Simulation summary

DFT (r2SCAN) run on intermetallic SrNi2Zn [R-3m] finished: absorption cross section per particle volume (C_abs/V) for a small sphere immersed in water, 400 to 700 nm = 20 μm²/μm³, absorption cross section per particle volume (C_abs/V) for a small sphere immersed in water, 700 to 1350 nm = 7.1 μm²/μm³